orthorhombic CrRuB₄ in Pmma, #51, gap: HSE06, wavelength: 248, period: 100, width: 30, height: 150 by r2SCAN, with independent particles → film's refractive index n at 248 nm 2.33, film's extinction coefficient k at 248 nm 2.75